Hg5 Mg1 S1 Se5 in Cm was studied in r²SCAN, where its cell volume V equals 642.7 Å³ and its number of formula units Z equals 2.

F6 Ge1 Ti1 in P1̄ was studied in r²SCAN, where its unit-cell volume (16 atoms) equals 246.7 Å³.

Within LDA, Ag1 Ga2 P1 Se2 in I4̄m2 is found to have a unit cell volume (12 atoms) of 269.0 Å³.

the La-Mg-Pd compound La₁₁Mg₉Pd₄ in Cmmm was studied in r²SCAN, where its cell volume (Z = 2) equals 1385 Å³.

Within LC-ωPBE, Al6 As5 P1 in R3 is found to have a cell volume (hexagonal axes) of 784.7 Å³, a number of atoms in the cell of 36 and a volume per atom of 21.80 Å³.

Within PBE0, chalcopyrite silver gallium telluride is found to have a unit cell volume (Z = 4) of 493.0 Å³ and a volume per atom of 30.81 Å³.

Within r²SCAN+D3(BJ), LiHgP in F-43m is found to have a unit cell volume of 223.3 Å³ and a number of formula units Z of 4.

Within LDA, Ba₂AlO₄ (barium aluminum oxide) in I4/mmm is found to have a unit cell volume (Z = 2) of 195.9 Å³.

Al2 As2 P3 Sb3 in Imm2 was studied in PBEsol, where its cell volume V equals 512.4 Å³ and its number of formula units Z equals 2.

Within r²SCAN, Na3AgO2 in Ibam is found to have a unit cell volume (24 atoms) of 346.6 Å³.

CuTlSe2 in I-42d was studied in PBEsol, where its conventional cell volume equals 401.2 Å³ and its number of atoms in the cell equals 16.

Within r²SCAN, the Y-Ni-Ga compound YNi₂Ga in P6₃/mmc is found to have a cell volume (Z = 2) of 130.6 Å³.

RhGa₂Si₂ (rhodium gallium silicide) in C2/m was studied in r²SCAN, where its unit cell volume (20 atoms) equals 313.4 Å³.

Within r²SCAN, Mn₃S₄ (manganese sulfide) in P1̄ is found to have a volume of the unit cell of 128.0 Å³ and a number of atoms in the cell of 7.

Within r²SCAN, Hf₂Ge (hafnium germanide) in I4/mcm is found to have a cell volume of 230.3 Å³ and a number of atoms in the cell of 12.

Within HSE06, S2 Te1 Zn3 in Imm2 is found to have a conventional cell volume of 272.2 Å³ and a number of atoms in the cell of 12.

As5 Ga2 Sb3 in R3m was studied in MACE-MPA-0 (machine-learned potential), where its unit-cell volume (hexagonal axes) equals 906.8 Å³, its number of atoms in the cell equals 30 and its volume per atom equals 30.23 Å³.

Cs₄IrS₄ (cesium iridium sulfide) in C2/m was studied in PBEsol (remark: not the ground state), where its volume of the conventional unit cell (Z = 2) equals 616.2 Å³ and its volume per atom equals 34.23 Å³.

Within r²SCAN, RbBa₂Nb₃O₁₀ (rubidium barium niobium oxide) in Cmcm is found to have a unit cell volume of 992.6 Å³, a number of atoms in the cell of 64 and a volume per atom of 15.51 Å³.

Ti2ZnB2 in Cmmm was studied in r²SCAN, where its volume of the unit cell (Z = 2) equals 111.2 Å³.

RbBa3O3 in I4/mmm was studied in r²SCAN, where its conventional cell volume (Z = 4) equals 904.7 Å³.

Within PET-MAD-S 1.6 (machine-learned potential), Zn₂InN (zinc indium nitride) in Cmcm is found to have a volume of the unit cell (16 atoms) of 256.8 Å³.

15R-zinc sulfide was studied in PET-OMAD-S (machine-learned potential), where its unit-cell volume (hexagonal axes, 30 atoms) equals 576.8 Å³.

Within r²SCAN+SOC, PbCd₄Se₅ (lead cadmium selenide) in I4̄ is found to have a volume of the conventional unit cell (20 atoms) of 615.1 Å³.

Within PET-OMat-S (machine-learned potential), ZnAg in R-3m is found to have a volume of the unit cell (hexagonal axes) of 98.54 Å³ and a number of formula units Z of 3.

the Cu-Sn-Ga compound Cu₆SnGa in Pmm2 was studied in PET-MAD-S 1.6 (machine-learned potential), where its unit-cell volume (8 atoms) equals 104.6 Å³.

the Fe-Ni-Zn compound FeNi₆Zn in P4/mmm was studied in r²SCAN, where its cell volume (Z = 1) equals 87.20 Å³.

Within r²SCAN, the Mg-Zr-Zn compound MgZr₄Zn in P4/mmm is found to have a unit cell volume of 131.1 Å³ and a number of formula units Z of 1.

SrGeH6 in Fm-3m was studied in SevenNet-0 (machine-learned potential), where its cell volume V equals 549.1 Å³ and its number of formula units Z equals 4.

Mg₂CoMoO₆ (magnesium cobalt molybdenum oxide) in R3 was studied in r²SCAN+U, where its cell volume (hexagonal axes) equals 316.2 Å³ and its number of atoms in the cell equals 30.

Sc2IrNi3 in R-3m was studied in AM05, where its unit cell volume (hexagonal axes, 18 atoms) equals 250.9 Å³.

YAg₂P₂ (yttrium silver phosphide) in I4/mmm was studied in PBEsol, where its conventional cell volume (10 atoms) equals 178.6 Å³ and its volume per atom equals 17.86 Å³.